DFT results

| Formula | Space group | Theory | Remark | Result |
|---|---|---|---|---|
| Ni3TeO6 | R3 | PET-OMat-S (machine-learned potential) | not the ground state | conventional cell volume (hexagonal axes, Z = 3) 322.3 Å³ |
| SnPb$_3$Se$_4$ | Pm$\bar{3}$m | MACE-MPA-0 (machine-learned potential) | - | conventional cell volume (Z = 1) 236.8 Å³ |
| Pb$_4$Sn$_2$Bi$_2$O$_{13}$ | Imm2 | DFT-PBEsol | - | conventional cell volume 632.8 Å³; number of formula units Z 2 |
| Zr3Cu2 | I4/mmm | DFT-PBEsol | - | conventional cell volume 178.5 Å³; number of atoms in the cell 10 |
| CdZn$_7$Te$_8$ | P3m1 | MACE-MPA-0 (machine-learned potential) | - | conventional cell volume (16 atoms) 491.4 Å³; volume per atom 30.72 Å³ |
| BaMg2ZnSi | I4mm | DFT (r2SCAN) | - | conventional cell volume 248.5 Å³; number of atoms in the cell 10 |
| Cd$_3$P$_2$ (tricadmium diphosphide) | Ia$\bar{3}$ | DFT-PBE | - | conventional cell volume 1936 Å³; number of formula units Z 16 |
| AgBiF$_4$ | Cmmm | DFT (r2SCAN) | - | conventional cell volume 216.8 Å³; number of formula units Z 2 |
| InSbTe3 | Cm | HSE06+D3(BJ) | - | conventional cell volume (Z = 2) 297.6 Å³ |
| MgCd$_3$O$_4$ | P3m1 | MACE-MPA-0 (machine-learned potential) | - | conventional cell volume (8 atoms) 126.7 Å³ |
| CuAlTe$_2$ (copper aluminium ditelluride) | I$\bar{4}$2d | r2SCAN+rVV10 | - | conventional cell volume 432.5 Å³; number of atoms in the cell 16 |
| MgYPt$_2$Si$_2$ | P$\bar{3}$m1 | DFT (LDA) | - | conventional cell volume 100.5 Å³; number of formula units Z 1 |
| Br$_4$I$_3$Cl | Imm2 | rVV10 | - | conventional cell volume 554.7 Å³; number of formula units Z 2 |
| Tl2SbBr | P-6m2 | DFT (LDA) | - | conventional cell volume (8 atoms) 304.3 Å³ |
| luzonite-type In$_3$GaAs$_4$ | P$\bar{4}$3m | r2SCAN+rVV10 | - | conventional cell volume 213.1 Å³; number of formula units Z 1 |
| Ba$_3$GeSe$_4$ | P4/mmm | MACE-MPA-0 (machine-learned potential) | - | conventional cell volume 273.3 Å³; number of formula units Z 1; volume per atom 34.16 Å³ |
| Mg3S8 | R-3 | r2SCAN+rVV10 | - | conventional cell volume (hexagonal axes, Z = 3) 660.7 Å³; volume per atom 20.02 Å³ |
| Ga$_3$AsTe$_2$Se | Cm | r2SCAN+rVV10 | - | conventional cell volume (14 atoms) 379.4 Å³; volume per atom 27.10 Å³ |
| Mg$_4$ZnS$_5$ | R3m | DFT-PBEsol | - | conventional cell volume (hexagonal axes) 655.8 Å³; number of atoms in the cell 30 |
| Sr$_{15}$AcBiCr$_{15}$O$_{64}$ | P$\bar{4}$ | DFT (r2SCAN) | - | conventional cell volume (96 atoms) 1348 Å³ |
| ScWMo$_4$ | C2/m | PET-OMat-S (machine-learned potential) | - | conventional cell volume 197.2 Å³; number of formula units Z 2 |
| In$_3$PAs$_2$ | P3m1 | PET-OMat-S (machine-learned potential) | - | conventional cell volume 171.4 Å³; number of atoms in the cell 6 |
| PtCdSi | Pnma | DFT (r2SCAN) | - | conventional cell volume 222.6 Å³; number of atoms in the cell 12; volume per atom 18.55 Å³ |
| TaMo$_2$Se$_2$Te$_4$ | P3m1 | rev-vdW-DF2 | - | conventional cell volume (Z = 1) 223.9 Å³ |